Task: estimate the r2SCAN result for Fe2Ga (#189).
Answer: Fe 3d orbital occupancy per atom 6.7, occupied Fe 3d band center relative to the Fermi level -2.69 eV, Ga 4s orbital occupancy per atom 1.2, occupied Ga 4s band center relative to the Fermi level -7.52 eV, Ga 4p orbital occupancy per atom 2.7 and occupied Ga 4p band center relative to the Fermi level -4.11 eV

Task: estimate the r²SCAN+rVV10 result for GeSiSe3 (#162).
Answer: Ge 4s orbital occupancy per atom 1.7, occupied Ge 4s band center relative to the Fermi level -7.39 eV, Ge 4p orbital occupancy per atom 2.0, Si 3p orbital occupancy per atom 2.4, Se 4p orbital occupancy per atom 4.3 and occupied Se 4p band center relative to the Fermi level -3.04 eV

Task: estimate the r2SCAN result for Sc2FeIr9 (#123).
Answer: Sc 3d orbital occupancy per atom 2.0, occupied Sc 3d band center relative to the Fermi level -2.82 eV, Fe 3d orbital occupancy per atom 6.5, occupied Fe 3d band center relative to the Fermi level -3.59 eV, Ir 5d orbital occupancy per atom 7.9 and occupied Ir 5d band center relative to the Fermi level -3.13 eV

Q: What does r2SCAN give for La3EuZr4O14 (#166)?
A: The La 5d orbital occupancy per atom is 1.1, the normalized first moment of the occupied La 5d projected density of states about the VBM is -2.50 eV, the La 4f orbital occupancy per atom is 0.2, the normalized first moment of the occupied La 4f projected density of states about the VBM is -1.45 eV, the Eu 5d orbital occupancy per atom is 1.0 and the normalized first moment of the occupied Eu 5d projected density of states about the VBM is -2.45 eV.

Q: What does r2SCAN give for Ba3Sr2InAl5 (#187)?
A: The Al 3p orbital occupancy per atom is 2.6 and the occupied Al 3p band center relative to the Fermi level is -2.21 eV.

Q: What does r2SCAN give for Na2Ba4Tc2O11 (Amm2)?
A: The Ba 5p orbital occupancy per atom is 5.9, the normalized first moment of the occupied Ba 5p projected density of states about the VBM is -12.36 eV, the Tc 4d orbital occupancy per atom is 4.3, the normalized first moment of the occupied Tc 4d projected density of states about the VBM is -5.78 eV, the O 2p orbital occupancy per atom is 5.0 and the normalized first moment of the occupied O 2p projected density of states about the VBM is -3.61 eV.

Q: What does r2SCAN give for Cs3K2ScF9 (P-3m1)?
A: The F 2p orbital occupancy per atom is 5.7 and the occupied F 2p band center relative to the Fermi level is -0.97 eV.

Q: What does r²SCAN+U give for Fe3TiSb2(PO4)6 (#1)?
A: The Sb 5p orbital occupancy per atom is 1.3, the normalized first moment of the occupied Sb 5p projected density of states about the VBM is -6.31 eV, the P 3p orbital occupancy per atom is 1.0, the normalized first moment of the occupied P 3p projected density of states about the VBM is -7.19 eV, the O 2p orbital occupancy per atom is 5.0 and the normalized first moment of the occupied O 2p projected density of states about the VBM is -5.09 eV.